When the (101) surface of Zn2SnSiAs4 [I-4] (ending in As over Zn) is calculated with DFT-r2SCAN, the WF is 5.00 eV. When a (110)-oriented LaWB4 surface [Pbam] is calculated with DFT-r2SCAN, the WF is 3.58 eV. When a (101)-oriented Ag2MnAlSe4 surface [I-4] (outermost layer Se, subsurface Mn) is calculated with r²SCAN+rVV10, the WF is 5.89 eV. When a (100)-oriented BaMgAg4 surface [Cmmm] is calculated with DFT-r2SCAN, the WF is 3.52 eV. When a (112)-oriented SmCuSb2 surface [P4/nmm] is calculated with DFT-PBEsol, the WF is 4.20 eV. When a (101)-oriented Rh3Ge surface [I4/mcm] is calculated with DFT-r2SCAN, the WF is 4.82 eV. When a (10-11)-oriented BaMo2(PO4)3 surface [R-3c] (outermost layer O, subsurface 2 O) is calculated with DFT-r2SCAN, the WF is 4.85 eV. When a (100)-oriented MgPd5As surface [P4/mmm] (outermost layer MgPd2, subsurface Pd3As) is calculated with DFT-r2SCAN, the WF is 4.28 eV. We ran DFT-r2SCAN on a (310)-oriented K2Na13 surface [P4_2/mnm] and found that its WF is 2.57 eV. We ran r²SCAN+rVV10 on the (100) surface of La3Pt3Bi4 [I-43d] (ending in LaPt over 2 Bi) and found that its WF is 3.74 eV. When a (010)-oriented Ti2VSi3 surface [Amm2] (thickness t = 5.6 Å) is calculated with DFT-PBEsol, the WF is 4.58 eV. When a (001)-oriented V5Mo2 surface [C2/m] (outermost layer a half layer of V, subsurface Mo) is calculated with DFT-r2SCAN, the WF is 3.85 eV.